Calculated properties

Compound & Symmetry & Method & Remark & Result \\
\hline
largely disordered LuOs–HfO$_2$ interface, with 4.5 O/nm² at the interface & - & r²SCAN & a learned potential made the glass & vacuum work function of the separated metal slab 3.659 eV \\
tetragonal BaRhZn & P4/nmm & r²SCAN & - & Ba-site V$_{zz}$ -0.39 ×10²¹ V/m²; quadrupole asymmetry parameter for barium 0.00; magnitude of the Ba quadrupole coupling constant 2.21 MHz; highest zero-field quadrupole resonance frequency of the Ba nuclei 1.11 MHz; Rh-site V$_{zz}$ 7.34 ×10²¹ V/m²; quadrupole asymmetry parameter for rhodium 0.00 \\
tetragonal Sr$_4$Bi$_2$O & I4mm & r²SCAN+rVV10 & without LO-TO splitting & ω$_{max}$(Γ) 287 1/cm \\
EuTiO3 & Pm-3m & r²SCAN & - & E$_f$ -3.45 eV per atom \\